DFT results

crystal, symmetry, case, theory, remark, result
(11-20)-oriented SnAuPdSb surface, P3m1, 8.4 Å film, SevenNet-l3i5 (machine-learned potential), -, surface energy 0.45 J/m²
Cs2O2 (cesium peroxide), Immm, -, r²SCAN+rVV10, -, conduction-band effective mass 0.60 m_e
(210)-oriented ZnAg2Br2Cl2 surface, Pmn21, -, r²SCAN+rVV10, -, surface energy 0.27 J/m²
CdTe2, Pbca, temperature: 300, r²SCAN+rVV10, -, "lattice thermal conductivity along the c axis at room temperature (BTE, r2SCAN) 0.47 W m⁻¹ K⁻¹"
BiNbO4 (bismuth niobate), Pnna, -, revPBE, "of the electrons alone, at long wavelengths", real part of the refractive index 2.38; optical birefringence 0.0976
TiCr2S4, Cm, -, r2SCAN, -, E_above_hull 21 meV per atom; E_coh 4.57 eV/atom; D_calc 3.90 g/cm³
Y3Zn2In, P4/mmm, -, LDA, -, wavenumber of the lowest-lying optical phonon at the Brillouin zone centre (negative if imaginary) 72.91 1/cm
Pt2AgSe4, P2/m, -, "r²SCAN+rVV10 with the gap of HSE06, with independent particles", -, largest principal refractive index at 1550 nm 4.32
BaO-terminated barium stannate (001)–nickel monoaluminide (110) interface, -, -, r²SCAN+rVV10 with HSE06 band edges, -, E_c − E_F at the interface -0.19 eV
CdSiN2, I-42d, at 20 GPa, PBEsol, without LO-TO splitting, highest-frequency Γ mode without LO–TO splitting 999 1/cm
SrK2F6, P-1, -, r2SCAN, -, E_above_hull 75 meV per atom; E_coh 3.68 eV/atom; D_calc 3.17 g/cm³
germanium-II, -, -, r2SCAN, -, computed E_gap 0.00 eV
Co3Fe, P4/mmm, -, r2SCAN, -, Fe local moment 3.02 μB
Al3CrHf3Ge2, P-62m, -, r2SCAN, -, ρλ along the worst axis 26.2 ×10⁻¹⁶ Ω m²
ordered Mg0.75Cd0.125Zn0.125O, P4/mmm, "point defect V_{Mg}, site 1a at 0 0 0, in the growth that favours it most", r²SCAN with HSE06 band edges, -, formation energy with the Fermi level at midgap -0.73 eV
CoNi9Ga2, P4/mmm, -, r2SCAN, -, magnetic moment 0.53 Bohr magnetons per atom
In2CaBa2O6, I4/mmm, -, r²SCAN with spin–orbit coupling, -, spin-orbit-induced spin splitting in the valence band 0.00 meV; valence-band spin-splitting coefficient α 0.00 eV Å; SOC-induced conduction-band spin splitting 0.00 meV; spin-splitting strength α in the conduction band 0.00 eV Å
ZrKCs2F6, R-3, -, r2SCAN, -, E_above_hull 42 meV per atom; E_coh 4.64 eV/atom; D_calc 4.18 g/cm³
1T-silicon ditelluride, P-3m1, -, rev-vdW-DF2, -, N(E) within ~0.4 eV of E_F 0.498 states/eV per atom
wolframite-type gallium tantalate, P2/c, vanadium replacing Ta, HSE06, further charges may be stable, transition level ε(4+/2+) measured from the VBM 0.61 eV; transition level ε(4+/2+) measured down from the CBM 4.57 eV; transition level ε(2+/0) measured from the VBM 0.94 eV; transition level ε(2+/0) measured down from the CBM 4.24 eV; transition level ε(0/−) measured from the VBM 2.65 eV; transition level ε(0/−) measured down from the CBM 2.54 eV
Mo2Y2Ge2C, C2/m, -, r2SCAN, "metallic, and in good metals electrons carry most of the heat", ratio of bulk modulus to shear modulus 1.88; longitudinal speed of sound 5.83 km s⁻¹; shear sound velocity 3.25 km s⁻¹; mean sound speed 3.62 km s⁻¹; Debye characteristic temperature 411 K; minimal lattice thermal conductivity (k_min) 1.0 W m⁻¹ K⁻¹
MoMg3N4, C2/m, -, HSE06+BSE, -, binding energy of the first direct exciton 0.705 eV; E_opt (first bright exciton) 2.932 eV; refractive index n at 589 nm with electron-hole interaction 2.519
ZrS3 (zirconium trisulfide), P21/m, +2.25% shear strain between [001] and [010], HSE06+D3, -, ⟨d_NN⟩ 2.320 Å; minimum first-shell coordination distance d_min of Zr 2.594 Å; distance from Zr to its farthest first-shell neighbor 2.715 Å
tetragonal iron platinum (001) on tetragonal zinc gallium selenide (100), -, -, r²SCAN+rVV10, -, shortest interfacial contact distance 2.44 Å; interfacial dipole shift -1.33 eV
AlCa6N5, P63/mcm, -, r2SCAN, -, average LO phonon energy 56 meV
cubic titanium nitride (100) on trigonal CaCd2Sb2 (10-11), -, -, r²SCAN+rVV10, -, shortest interfacial contact distance 2.54 Å; interfacial dipole shift -0.59 eV
rhombohedral bismuth ferrite (11-20)/orthorhombic lanthanum indate (100), -, -, r²SCAN+rVV10 with HSE06 band edges, -, band offset VBM(BiFeO3) − VBM(LaInO3) 0.61 eV; band offset CBM(BiFeO3) − CBM(LaInO3) -0.36 eV
CuLi2K3F8, P-3m1, -, r2SCAN, -, computed minimum direct energy gap 0.71 eV
AgMnPO4 (silver manganese phosphate), P-1, -, r²SCAN+U, -, pressure coefficient of the band gap dE_g/dP 18.5 meV/GPa; computed ∂E_g/∂(ln V) -1.32 eV; computed volume deformation potential of the minimum direct band gap -1.32 eV; slope of ln(magnetic moment) vs. ln(volume) 0.05; bulk modulus 71.5 GPa
BaAg2CrS4, I222, -, r2SCAN, -, ΔH_f -0.95 eV/atom
Ca2YZn, P4mm, -, r2SCAN, -, Ca 3d PDOS at E_F (states/eV/Ca atom) 0.45; Y 4d PDOS at E_F (states/eV/Y atom) 0.86; Zn 3d PDOS at E_F (states/eV/Zn atom) 0.010
La4Si7, C2/m, -, r2SCAN, -, ΔH_f -0.72 eV/atom